The 193Ir Mössbauer effect in K3CaIrO6 (space group #167) was studied in r²SCAN, where its Ir IS vs. Ir metal equals 1.67 mm/s.
Within r²SCAN, the 193Ir Mössbauer effect in NaBi2IrO6 (space group #14) is found to have an Ir IS vs. Ir metal of -0.10 mm/s.
The 193Ir Mössbauer spectrum of Ca2MgIrO6 (space group P21/c) was studied in r²SCAN, where its Ir IS vs. Ir metal equals 0.94 mm/s.
Within r²SCAN, the 193Ir Mössbauer effect in Sc4Ir2Au (space group #166) is found to have an Ir IS vs. Ir metal of 2.31 mm/s.